Computed values

1. Cs2 O7 P2 Sr1 (space group C2/c, #15): r2SCAN dimensionless Fröhlich coupling strength for electrons 3.49, e⁻ polaron binding energy 140 meV, electron polaron mass 1.0 m_0, α$_h$ 14.1, averaged LO-phonon energy E$_{LO}$ 38 meV
2. Ca2 La1 O6 Ta1 (space group Pc, #7): r2SCAN dimensionless Fröhlich coupling strength for electrons 3.93, e⁻ polaron binding energy 269 meV, electron polaron mass 4.1 m_0, α$_h$ 6.42, averaged LO-phonon energy E$_{LO}$ 65 meV
3. Sr2GaSbO6 (space group I4/m): r2SCAN dimensionless Fröhlich coupling strength for electrons 1.57, e⁻ polaron binding energy 103 meV, electron polaron mass 0.40 m_0, averaged LO-phonon energy E$_{LO}$ 64 meV
4. HfTiO4 (space group P-1): r2SCAN dimensionless Fröhlich coupling strength for electrons 4.63, α$_h$ 2.78, hole-polaron binding energy E$_b$ 239 meV, h⁺ polaron eff. mass 3.7 m_0, averaged LO-phonon energy E$_{LO}$ 82 meV
5. BaGaF5 (space group P212121): r2SCAN dimensionless Fröhlich coupling strength for electrons 4.64, e⁻ polaron binding energy 197 meV, electron polaron mass 1.9 m_0, averaged LO-phonon energy E$_{LO}$ 40 meV
6. Ba2 S3 (space group I4$_1$md, #109): r2SCAN+rVV10 and r2SCAN dimensionless Fröhlich coupling strength for electrons 3.07, e⁻ polaron binding energy 80 meV, α$_h$ 3.77, hole-polaron binding energy E$_b$ 100 meV, averaged LO-phonon energy E$_{LO}$ 24 meV
7. S1 Se1 Si1 (space group Ima2, #46): r2SCAN+rVV10 and r2SCAN dimensionless Fröhlich coupling strength for electrons 0.723, e⁻ polaron binding energy 44 meV, electron polaron mass 1.0 m_0, α$_h$ 0.880, hole-polaron binding energy E$_b$ 53 meV, h⁺ polaron eff. mass 2.1 m_0
8. Al4 Ga2 O9 (space group P$\bar{3}$c1, #165): r2SCAN dimensionless Fröhlich coupling strength for electrons 1.56, e⁻ polaron binding energy 151 meV, electron polaron mass 0.51 m_0, α$_h$ 4.80, hole-polaron binding energy E$_b$ 491 meV, averaged LO-phonon energy E$_{LO}$ 95 meV
9. Ba1 S3 Sn2 (space group P2$_1$/m, #11): r2SCAN+rVV10 and r2SCAN dimensionless Fröhlich coupling strength for electrons 1.70, e⁻ polaron binding energy 46 meV, electron polaron mass 0.86 m_0, α$_h$ 1.50, hole-polaron binding energy E$_b$ 40 meV, h⁺ polaron eff. mass 0.89 m_0
10. Ge3 Nb1 O9 Rb1 (space group P$\bar{6}$c2, #188): r2SCAN dimensionless Fröhlich coupling strength for electrons 4.07, e⁻ polaron binding energy 277 meV, α$_h$ 7.26, averaged LO-phonon energy E$_{LO}$ 65 meV
11. Hf2 Mg1 O5 (space group Cmcm, #63): r2SCAN dimensionless Fröhlich coupling strength for electrons 1.88, e⁻ polaron binding energy 152 meV, electron polaron mass 0.75 m_0, α$_h$ 3.55, hole-polaron binding energy E$_b$ 300 meV, averaged LO-phonon energy E$_{LO}$ 79 meV
12. Cd1 S2 Zn1 (space group P$\bar{4}$m2, #115): r2SCAN dimensionless Fröhlich coupling strength for electrons 0.557, e⁻ polaron binding energy 22 meV, electron polaron mass 0.19 m_0, α$_h$ 1.07, hole-polaron binding energy E$_b$ 42 meV, h⁺ polaron eff. mass 0.81 m_0
13. Cu3 Nb1 S2 Te2 (space group Cmm2, #35): r2SCAN dimensionless Fröhlich coupling strength for electrons 0.113, e⁻ polaron binding energy 3.9 meV, electron polaron mass 1.0 m_0, α$_h$ 0.079, hole-polaron binding energy E$_b$ 2.7 meV, h⁺ polaron eff. mass 0.50 m_0
14. Ba3 Mo4 O16 Sr1 (space group P1, #1): r2SCAN dimensionless Fröhlich coupling strength for electrons 6.44, α$_h$ 7.94, averaged LO-phonon energy E$_{LO}$ 41 meV
15. Al1 As2 K2 Na1 (space group Ibam, #72): r2SCAN+rVV10 and r2SCAN dimensionless Fröhlich coupling strength for electrons 0.787, e⁻ polaron binding energy 19 meV, electron polaron mass 0.21 m_0, averaged LO-phonon energy E$_{LO}$ 24 meV
16. potassium lutetium sulfide (KLuS$_2$) (space group R$\bar{3}$m, #166): r2SCAN dimensionless Fröhlich coupling strength for electrons 1.92, e⁻ polaron binding energy 70 meV, electron polaron mass 0.81 m_0, α$_h$ 2.21, hole-polaron binding energy E$_b$ 81 meV, h⁺ polaron eff. mass 1.3 m_0